Computed values

mTASK run on Sb₃Al₂PAs₄ in R3m finished: DOS near E_F (about ±0.2 eV) = 0.295 states/eV per atom
DFT (LDA) run on Pt₂ZrSr in P4/mmm finished: DOS near E_F (about ±0.2 eV) = 0.540 states/eV per atom, average band velocity magnitude at E_F = 4.847 10⁵ m/s
DFT-r2SCAN run on Ti₂CS in R3m, on the lattice of Hf2CS (remark: doubtful: the average over energy may be far from the value at the Fermi level itself, and can even change the other way) finished: DOS near E_F (about ±0.2 eV) = 0.266 states/eV per atom
DFT (LDA) run on anti-CdI2-type dititanium oxide finished: DOS near E_F (about ±0.2 eV) = 0.359 states/eV per atom, average band velocity magnitude at E_F = 3.836 10⁵ m/s
DFT-HSE06 run on (100)-oriented Ta₂HfN surface in P4/nmm, 4.9 Å film finished: DOS near E_F (about ±0.2 eV) = 0.528 states/eV per atom
vdW-DF-cx run on CsCl-type cobalt aluminide finished: DOS near E_F (about ±0.2 eV) = 0.471 states/eV per atom, average band velocity magnitude at E_F = 2.797 10⁵ m/s, shear modulus (VRH average) = 116.3 GPa, Young's modulus (Voigt–Reuss–Hill average) = 289.8 GPa, elastic stiffness c11 = 296.4 GPa, elastic stiffness c12 = 136.8 GPa [measured: Young's modulus 294 GPa (B2)]
DFT-r2SCAN run on AgRuScY in P4mm finished: DOS near E_F (about ±0.2 eV) = 0.552 states/eV per atom, average band velocity magnitude at E_F = 4.770 10⁵ m/s, Drude plasma energy ħω_p averaged over directions = 4.774 eV, Drude ħω_p (ab-plane component) = 4.108 eV, c-axis unscreened plasma energy = 5.884 eV, ρ × λ (directional average) = 13.04 10⁻¹⁶ Ω m²
DFT-r2SCAN run on NbVAg8 in Cmmm finished: DOS near E_F (about ±0.2 eV) = 0.601 states/eV per atom